PBEsol+DMFT run on ZrRu3Si2 (space group P6/mmm) finished: maximum PM-phase persistent d-shell moment = 0.122 μ_B, maximum equal-time d-shell moment = 1.449 μ_B, quasiparticle mass renormalization = 1.166
PBEsol+DMFT run on V2Fe3Ni3 (space group Pmmm) finished: maximum PM-phase persistent d-shell moment = 1.088 μ_B, maximum equal-time d-shell moment = 2.041 μ_B, quasiparticle mass renormalization = 2.042
PBEsol+DMFT run on TiCoNi2 (space group P4/mmm), +2% biaxial strain in the (001) plane finished: maximum PM-phase persistent d-shell moment = 0.352 μ_B, maximum equal-time d-shell moment = 1.613 μ_B, quasiparticle mass renormalization = 1.580
PBEsol+DMFT run on TaVSi6C8 (space group Pm), +3% strain along the [100] axis, no transverse cell relaxation finished: maximum PM-phase persistent d-shell moment = 0.439 μ_B, maximum equal-time d-shell moment = 1.742 μ_B, quasiparticle mass renormalization = 1.222